Computed values

Sc-Mn-In compound Sc₃MnIn₂ (No. 123) / MACE-MPA-0 (machine-learned potential) / compression modulus 52 GPa
orthorhombic BaPdS₂(010)/cubic sodium chloride (110), coincidence cell 2 / r2SCAN+rVV10 / work of separation W_sep 0.705 J/m2 / minimum atom–atom distance between film and substrate 2.82 Å / dipole potential step across the interface -0.730 eV
Rh₄Ca₂SbAs₃ (No. 115) / DFT (r2SCAN) / DOS(EF) (with SOC) 0.49 per eV per atom
monoclinic BiBa₂SbO₆, O vacancy (V_O), site 4i at 0.27 0 0.21 / hybrid DFT (HSE06) / (2+/0) thermodynamic transition level above the valence band edge 1.49 eV / (2+/0) thermodynamic transition level below the conduction band edge 1.32 eV / acceptor ionization energy (0/-) 2.58 eV / (0/-) thermodynamic transition level below the conduction band edge 0.23 eV / (-/2-) thermodynamic transition level above the valence band edge 2.62 eV / (-/2-) thermodynamic transition level below the conduction band edge 0.19 eV